compound	symmetry	method	result
CoNi3Ga4	I4/mmm	r²SCAN	shortest Ni–Ga distance 2.48 Å; shortest Co–Ga distance 2.49 Å
C13H8BBr9N6Pd	P-1	r2SCAN+rVV10	shortest C–H distance 1.08 Å; shortest B–H distance 1.19 Å; shortest C–N distance 1.32 Å; C–C nearest-neighbor distance 1.39 Å; shortest C–Br distance 1.85 Å; shortest Pd–C distance 2.11 Å
AcAuAsH	P3m1	r²SCAN	shortest Au–H distance 1.83 Å; shortest Ac–H distance 2.59 Å; shortest Au–As distance 2.63 Å
GaAgCa₂N	P2₁/m, monoclinic	r²SCAN	shortest Ga–N distance 1.94 Å; shortest Ca–N distance 2.40 Å; Ag–Ag nearest-neighbor distance 2.94 Å
PaS₃	P2₁/m, monoclinic	r2SCAN+rVV10	S–S nearest-neighbor distance 2.09 Å; shortest Pa–S distance 2.63 Å
V₄Mn₃NaO₁₂	C2/m, monoclinic	r2SCAN+U	shortest V–O distance 1.90 Å; shortest Mn–O distance 1.93 Å; shortest Na–O distance 2.64 Å
Au₃Cu	P4/mmm, tetragonal	r²SCAN	shortest Cu–Au distance 2.68 Å; Au–Au nearest-neighbor distance 2.88 Å
ZnRuY₂	P4/mmm, tetragonal	r²SCAN	shortest Y–Ru distance 2.95 Å; shortest Y–Zn distance 3.09 Å
C₇H₄ONBr	P2₁, monoclinic	r2SCAN+rVV10	shortest C–H distance 1.08 Å; shortest C–N distance 1.33 Å; shortest C–O distance 1.33 Å; C–C nearest-neighbor distance 1.36 Å; shortest C–Br distance 1.90 Å
IrSc₃	Immm, orthorhombic	r²SCAN	shortest Sc–Ir distance 2.66 Å
C18H26N4O12Zn	P-1	r2SCAN+rVV10	shortest N–Zn distance 2.04 Å
RhMnTe₄	P2/m, monoclinic	r2SCAN+rVV10	shortest Rh–Te distance 2.65 Å; shortest Mn–Te distance 2.70 Å
UTlSe₂Cl	P2₁/m, monoclinic	r2SCAN+rVV10	shortest U–Cl distance 2.58 Å; shortest U–Se distance 2.80 Å; shortest Tl–Se distance 3.23 Å
AuY₂O₄	I4/mmm, tetragonal	r²SCAN	shortest Au–O distance 2.03 Å; shortest Y–O distance 2.29 Å
LaSF	P63/mmc	r²SCAN	shortest La–F distance 2.49 Å; shortest La–S distance 2.89 Å
Li3Ce3HfS8	R-3m	r²SCAN	shortest Hf–S distance 2.57 Å; shortest Li–S distance 2.73 Å; shortest Ce–S distance 2.81 Å
VCrSe₄	P2/m, monoclinic	r2SCAN+rVV10	shortest V–Se distance 2.48 Å; shortest Cr–Se distance 2.49 Å
HfNaRbBr₆	P3̄1c, trigonal	r2SCAN+rVV10	shortest Hf–Br distance 2.62 Å; shortest Na–Br distance 2.92 Å; shortest Rb–Br distance 3.36 Å
Zn₂CoSc₈	C2/m, monoclinic	r²SCAN	shortest Sc–Co distance 2.65 Å; shortest Sc–Zn distance 2.66 Å
MnTi₂	Cmcm, orthorhombic	r²SCAN	shortest Ti–Mn distance 2.44 Å
Pt₃Sr	R3̄m, rhombohedral	r²SCAN	Pt–Pt nearest-neighbor distance 2.68 Å; shortest Sr–Pt distance 3.15 Å
Pb₂Zr₃HfC₂	P3m1, trigonal	r²SCAN	shortest Hf–C distance 2.28 Å; shortest Zr–C distance 2.31 Å; shortest Hf–Pb distance 3.15 Å; shortest Zr–Pb distance 3.17 Å
C4H10N2O	P21/c	r2SCAN+rVV10	shortest H–N distance 1.01 Å; shortest C–H distance 1.09 Å; shortest C–O distance 1.26 Å
GaPd₅Sc₂	Pbam, orthorhombic	r²SCAN	shortest Pd–Ga distance 2.60 Å; shortest Sc–Pd distance 2.74 Å